Simulation summary

According to r²SCAN, As$_2$CdCe$_2$O$_2$V (P$\bar{4}$m2) has a saturation magnetisation μ_0M_s of 0.38 T and a spin polarization at E$_F$ of 100 %.